Computed values

Within r2SCAN, B20 RhGe (P213) is found to have an unscreened free-carrier plasma energy ħω_p of 1.74 eV, an opaque-surface solar absorptance α_sol of 52 %, a daylight transmittance of a 10 nm film of 17 % and an absorptive part ε_2 of the interband dielectric function averaged from 800 to 2500 nm of 28.